r2SCAN+U gives Na3NiSc2O6 in C2/m, monoclinic a Curie–Weiss θ of -1.5 K.